Computed values

crystal & space group & method & result \\
\hline
ZnTiN2 & Pna21 & r²SCAN & unit-cell volume 191.4 Å³; number of atoms in the cell 16 \\
beryllium selenide & P4$_{2}$/mnm, No. 136 & PET-MAD-S 1.6 (machine-learned potential) & unit-cell volume 143.9 Å³; number of atoms in the cell 8 \\
Mn$_{2}$(CN$_{2}$)N & P$\bar{4}$m2, No. 115 & r2SCAN+rVV10 & unit-cell volume 73.98 Å³; number of atoms in the cell 6; volume per atom 12.33 Å³ \\
lutetium orthoaluminate & I4/mcm, No. 140 & MACE-MPA-0 (machine-learned potential) & unit-cell volume 198.0 Å³; number of atoms in the cell 20 \\
CaCu$_{2}$SiSe$_{4}$ & I$\bar{4}$2m, No. 121 & r2SCAN+rVV10 & unit-cell volume 361.8 Å³; number of atoms in the cell 16; volume per atom 22.62 Å³ \\
Ni2Cu3Al3 & Pn-3m & r²SCAN & unit-cell volume (16 atoms) 191.5 Å³ \\
Zn$_{3}$AlO$_{4}$ & I$\bar{4}$2m, No. 121 & SevenNet-0 (machine-learned potential) & unit-cell volume (16 atoms) 201.0 Å³ \\
Ga$_{3}$AlSbAs$_{3}$ & P3m1, No. 156 & GFN1-xTB (tight binding) & unit-cell volume 197.0 Å³; number of formula units Z 1; volume per atom 24.62 Å³ \\
InCsI2 & Pnma & r2SCAN+rVV10 & unit-cell volume 741.1 Å³; number of atoms in the cell 16 \\
CaRuCuSi2 & I-4m2 & r²SCAN & unit-cell volume 163.0 Å³; number of formula units Z 2 \\
RbHfAsSe & Pmmn, No. 59 & r²SCAN & unit-cell volume (8 atoms) 255.1 Å³ \\
minium (trilead tetraoxide) & - & HSE06 & unit-cell volume (28 atoms) 528.6 Å³; volume per atom 18.88 Å³ \\
SnGe$_{3}$Si$_{2}$N$_{8}$ & Pm, No. 6 & CHGNet 0.3.0 (machine-learned potential) & unit-cell volume 179.1 Å³; number of formula units Z 1; volume per atom 12.79 Å³ \\
Be$_{2}$CdZnSe$_{4}$ & P3m1, No. 156 & PBEsol & unit-cell volume 166.7 Å³; number of formula units Z 1 \\
BiInSe$_{2}$Te & R3m, No. 160 & LDA & unit-cell volume (hexagonal axes, 15 atoms) 415.5 Å³; volume per atom 27.70 Å³ \\
Sr2Mg3Rh2 & C2/m & r²SCAN & unit-cell volume 336.7 Å³; number of atoms in the cell 14 \\